Formula; Space group; Case; Method; Remark; Result; experiment
B-N-H-Si glass (27 at.% N, 8 at.% H and 5 at.% Si, balance B, 2.475 g/cm3); -; -; r²SCAN+rVV10; a learned potential made the glass; "harmonic specific heat at 500 K 1.45 J/(g K); harmonic specific heat at 600 K 1.60 J/(g K)"; -
Zr2W; C2/m, No. 12; -; r2SCAN; -; lowest ω_opt(Γ) (< 0 if imaginary) 76.78 cm^-1; -
K3Mg2MnF9; P-3m1, No. 164; -; r²SCAN+U; -; in-plane (ab) hole effective mass 13 m_0; -
La6Mn2InGaS14; P3, No. 143; -; TASK; not the ground state; maximum local spin moment 4.497 Bohr magnetons; -
Sc2Zn3Al; Fmmm; -; r2SCAN; -; mass per unit volume 4.97 g/cc; -
KP4N7; Pnma, No. 62; 300 K; r2SCAN; -; "κL along a in a single 100 nm grain 6.4 W/(m K); b-axis lattice thermal conductivity of a single 100 nm grain 5.7 W/(m K); intragranular κ_lat along the c axis (grain size 100 nm) 8.1 W/(m K)"; -
Ca4Pd4Si3; C2/c, No. 15; -; r2SCAN; -; ΔEf -0.84 eV/atom; -
LaNb2O6Cl; Pnma, No. 62; -; r2SCAN; -; "Vzz(La) 9.04 ×10²¹ V/m²; η of the EFG at La 0.75; modulus of the lanthanum nuclear quadrupole coupling e²Qq/h 45.0 MHz; highest zero-field quadrupole resonance frequency of the La nuclei 9.06 MHz; Vzz(Cl) -4.97 ×10²¹ V/m²; η of the EFG at Cl 0.61"; -
Hf/AlGaAs2(110) interface; -; -; r2SCAN; -; specific interface energy γi -0.37 J/m2; -
1T-vanadium(IV) selenide; -; [1-100]–[11-20] shear strain: +1.5%; HSE06+D3(BJ); doubtful: the cell isn't fully relaxed; "average DOS within approximately ±0.2 eV of the Fermi level 0.173 states/eV per atom; spin polarization near the Fermi level 40.60 %; maximum local spin moment 1.423 Bohr magnetons; elastic strain energy -23.64 meV per atom; shear stress τ -2.661 GPa"; -
CuSbOS; Pbcm; -; r2SCAN; -; "modulus of the oxygen nuclear quadrupole coupling e²Qq/h 5.10 MHz; highest zero-field quadrupole resonance frequency of the O nuclei 1.43 MHz"; -
Nb14MoAl; P4/mmm; -; r2SCAN; -; "number of electrons in occupied 4d states per Nb atom 4.2; mean energy of the filled niobium 4d states measured from the Fermi level -1.77 eV; number of electrons in occupied 4d states per Mo atom 5.2; mean energy of the filled molybdenum 4d states measured from the Fermi level -2.00 eV; number of electrons in occupied 3p states per Al atom 2.2; mean energy of the filled aluminum 3p states measured from the Fermi level -2.62 eV"; -
rhombohedral alite (C3S); -; negative charge carriers (e⁻); r²SCAN + spin-orbit coupling; -; "Seebeck coefficient at 900 K and a carrier concentration of 1e+18 cm⁻³ -546 μV/K; Seebeck coefficient at 900 K and a carrier concentration of 1e+19 cm⁻³ -349 μV/K; Seebeck coefficient at 900 K and a carrier concentration of 1e+20 cm⁻³ -165 μV/K"; -
Cmc21 Bi2GeO5(100) on I4mm BaSrTi2O6(110) [perovskite (100)]; -; -; r²SCAN+rVV10; -; "ideal work of separation (W_sep) 1.71 J/m2; shortest film–substrate distance 1.94 Å; interfacial dipole energy 0.51 eV"; -
Hf2CuGe; P4/mmm, No. 123; -; HSE06; -; V/N 17.5 A^3/atom; -
V2CoIr5; Pbam, No. 55; -; r2SCAN; -; "number of electrons in occupied 3d states per V atom 3.8; mean energy of the filled vanadium 3d states measured from the Fermi level -2.77 eV; number of electrons in occupied 3d states per Co atom 7.8; mean energy of the filled cobalt 3d states measured from the Fermi level -2.25 eV; number of electrons in occupied 5d states per Ir atom 7.9; mean energy of the filled iridium 5d states measured from the Fermi level -3.81 eV"; -
Co2FePaO6; R3, No. 146; -; r²SCAN+U shifted to the HSE06 gap; -; "direct-transition absorption onset at α = 1 × 10⁴ cm⁻¹ 3.04 eV; calculated E_onset − Eg 0.01 eV; direct-transition absorption onset at α = 10 × 10⁴ cm⁻¹ 3.76 eV; 589 nm absorption coefficient due to k-conserving transitions 0.00 per μm; ideal solar cell efficiency η (thickness L = 0.5 μm, direct absorption) 4.0 %"; -
BaCaSc2F10; I4/mmm, No. 139; -; r2SCAN; -; "C11 179 GPa; C12 65.6 GPa; C13 77.4 GPa; C33 164 GPa; C44 36.0 GPa; C66 45.5 GPa"; -
Sc3ZnAl2; P4/mmm, No. 123; biaxially strained by -1.5% in the (110) plane; PBEsol; -; lowest ω_opt(Γ) (< 0 if imaginary) 122.6 cm^-1; -
V2OF7; Cm; -; r²SCAN+U+rVV10 and HSE06; -; ε(0) 7.5; -
Y3GaN; Pm-3m; -; r²SCAN+rVV10; -; bulk modulus B 97 GPa; -
Y7ZnIr16O48; P-31m; -; a learned potential, on a structure that the potential relaxed and DFT didn't; -; "mean atomic volume of the structure optimised with a machine-learned potential and not with DFT 12.13 A^3/atom; MLIP formation energy (MLIP-relaxed structure, no DFT relaxation) -1.520 eV/atom; MLP-predicted formation energy with respect to competing phases for a structure relaxed by the MLP only, without DFT 118 meV per atom"; -
BaDy2S4; Pnma; at 300 K; r²SCAN+rVV10; -; "κ-weighted median phonon group velocity for transport along the most conductive direction 1.8 km/s; median relaxation time of heat-carrying phonons along the highest-κ direction 12 ps"; -
CaIr2Si; I41/amd, No. 141; -; r2SCAN; -; "saturation magnetization 0.016 T; spin polarization P at the Fermi energy -6 %"; -
Na6Si2O7; P2/c; -; SevenNet-0 (machine-learned potential); -; lowest ω_opt(Γ) (< 0 if imaginary) 50.99 cm^-1; -
NpCl2F; Cm; -; r²SCAN+rVV10; -; ΔEf -3.05 eV/atom; -
Mg4Ag2In3; P-1, No. 2; -; r2SCAN; -; "C45 -0.4 GPa; C46 -0.3 GPa; C56 -1.9 GPa"; -
Lu2Ti4O11; C2/c, No. 15; native O interstitial (O_i); r²SCAN with HSE06 band edges; further charges may be stable; FWHM at 300 K of the luminescence from electron capture by a centre of charge +1 0.70 eV; -
Cmcm CaAg(001) on top of Cmc21 Bi2SiO5(100); -; -; r²SCAN+rVV10; -; "shortest film–substrate distance 2.18 Å; interfacial dipole energy -0.35 eV"; -
ZrAu2; I4/mmm, No. 139; -; r2SCAN; -; "mass per unit volume 14.33 g/cc; average distance from each atom to its closest neighbor 2.912 Å; lattice parameter a 3.577 Å; lattice parameter c 8.788 Å; mean distance between the zirconium site and the 12 closest atoms 3.035 Å"; a = 3.544, c = 8.732 Å (MoSi2 type)
BaSn2Ge2; I4/mmm, No. 139; -; r2SCAN; -; "average QTAIM charge of Ba 1.28 e; average QTAIM charge of Sn -0.14 e; average QTAIM charge of Ge -0.51 e"; -
Hf2N; P-3m1; -; r2SCAN; -; calculated energy band gap 0.00 eV; -